First-principles data

Within DFT (PBEsol), LiRbNa2S2 in P4mm is found to have a unit-cell volume of 147.2 Å³ and a number of atoms in the cell of 6.

KNaTaNbO6 in Pmmm was studied in revPBE, where its unit-cell volume equals 130.3 Å³ and its number of formula units Z equals 1.

monoclinic VYMg2O6 in No. 9 was studied in DFT (PBE), where its unit-cell volume (40 atoms) equals 508.6 Å³.

BaMgSb2 in I4/mmm was studied in r²SCAN+rVV10, where its unit-cell volume equals 512.5 Å³ and its number of atoms in the cell equals 16.

Within r²SCAN+rVV10, orthorhombic RhMoP in No. 62 is found to have a unit-cell volume (Z = 4) of 161.4 Å³.

Within r²SCAN+rVV10, monoclinic SnIn3La2Te6 in No. 12 is found to have a unit-cell volume (24 atoms) of 822.7 Å³.

cubic Zn2AgSc in No. 225 was studied in DFT (PBEsol), where its unit-cell volume equals 255.6 Å³, its number of formula units Z equals 4 and its volume per atom equals 15.97 Å³.

Within PET-OMAD-S+D3(BJ) (machine-learned potential), orthorhombic ZrSe5 in No. 63 is found to have a unit-cell volume (Z = 4) of 564.4 Å³.

Hf2ZrN2 in R-3m was studied in r2SCAN meta-GGA, where its unit-cell volume (hexagonal axes, Z = 3) equals 210.8 Å³.

GeC2O6 in C222 was studied in DFT (PBE), where its unit-cell volume (Z = 2) equals 193.4 Å³.

rhombohedral Sb4Te3 in No. 166 was studied in r2SCAN meta-GGA, where its unit-cell volume (hexagonal axes) equals 700.0 Å³, its number of formula units Z equals 3 and its volume per atom equals 33.33 Å³.

trigonal ZrSSe in No. 156 was studied in PET-OMAD-S+D3(BJ) (machine-learned potential), where its unit-cell volume equals 64.56 Å³ and its number of formula units Z equals 1.

Within r²SCAN+rVV10, tetragonal VRhO4 in No. 113 is found to have a unit-cell volume (Z = 2) of 120.0 Å³.

Within r2SCAN meta-GGA, Bi4Ti3O12 in Pc is found to have a unit-cell volume (38 atoms) of 489.8 Å³.

CsKLi2ZrSe4 in P2 was studied in r²SCAN+SOC, where its unit-cell volume (9 atoms) equals 279.2 Å³.

hexagonal InCu6Cd in No. 187 was studied in DFT (PBEsol), where its unit-cell volume equals 108.0 Å³, its number of formula units Z equals 1 and its volume per atom equals 13.50 Å³.